Crystal  Space group  System  Theory  Result
tetragonal CuHg$_2$AlTe$_4$  I-4  temperature: 900, bands: hse06, carriers: holes, doping: 19  strained cells' levels (r²SCAN, without spin-orbit coupling)  holes' deformation potential 2.1 eV
Ti3Nb3SbTe13  R3m  temperature: 600, bands: hse06, carriers: holes, doping: 21  strained cells' levels (r²SCAN, without spin-orbit coupling)  holes' deformation potential 1.0 eV
α-GeSe  Pnma  temperature: 300, carriers: holes, doping: 19  r2SCAN  holes' deformation potential 2.4 eV; electronic permittivity, as AMSET was given it 12.7